Calculated properties

Zn2GeSiN4 (P21)
functional: DFT (PBE)
cell volume V: 178.2 Å³
number of formula units Z: 2

Al9WMo2 (Fmmm)
functional: rev-vdW-DF2
cell volume V (48 atoms): 724.7 Å³